GaCsAsH [#156]
functional: HSE06
conventional cell volume: 99.12 Å³
number of formula units Z: 1